First-principles data

PBEsol run on Mo-Co-Ni compound MoCo2Ni in #119 finished: unit cell volume = 90.38 Å³, number of formula units Z = 2
HSE06 run on Al2Au2CuHf2Zn in #115 finished: unit cell volume (8 atoms) = 135.0 Å³, volume per atom = 16.87 Å³
PBEsol run on cobalt tungsten fluoride CoWF6 in #148 (remark: doubtful) finished: unit cell volume (hexagonal axes) = 328.0 Å³, number of atoms in the cell = 24
r2SCAN+U run on CrGeLiO4 in #63 finished: unit cell volume = 280.6 Å³, number of formula units Z = 4, volume per atom = 10.02 Å³
SevenNet-l3i5 (machine-learned potential) run on Ge2Mg2O8Sn in #12 finished: unit cell volume (Z = 2) = 294.7 Å³
r2SCAN run on Ba-Au-Tl-In compound Ba2Au6Tl3In3 in #6 finished: unit cell volume (14 atoms) = 355.5 Å³
PBEsol run on Mn-Au compound MnAu4 in #87 finished: unit cell volume = 163.6 Å³, number of formula units Z = 2, volume per atom = 16.36 Å³
r2SCAN+rVV10 run on potassium palladium phosphide K2PdP2 in #63 finished: unit cell volume (Z = 4) = 514.0 Å³
MACE-MPA-0 (machine-learned potential) run on strontium calcium scandium oxide SrCaSc4O8 in #216 finished: unit cell volume (56 atoms) = 788.8 Å³
PET-OMat-S (machine-learned potential) run on PtAlSn in F-43m finished: unit cell volume (12 atoms) = 242.4 Å³, volume per atom = 20.20 Å³
PBEsol run on hafnium tungsten titanium oxide HfWTi2O8 in #6 finished: unit cell volume = 133.3 Å³, number of formula units Z = 1
r2SCAN run on Sc-Co-Cu-Sn compound ScCoCuSn in #216 finished: unit cell volume = 245.4 Å³, number of formula units Z = 4
SevenNet-0 (machine-learned potential) run on Ta-Ag compound TaAg4 in #87 finished: unit cell volume (10 atoms) = 178.9 Å³, volume per atom = 17.89 Å³
r2SCAN run on tungsten monophosphide in #109 finished: unit cell volume (8 atoms) = 115.8 Å³
r2SCAN run on La-Cu-Ga compound LaCu2Ga2 in #139 finished: unit cell volume = 184.0 Å³, number of formula units Z = 2
PET-OMat-S (machine-learned potential) run on yttrium tantalum niobium silicide Y2TaNbSi2 in #115 finished: unit cell volume = 124.7 Å³, number of atoms in the cell = 6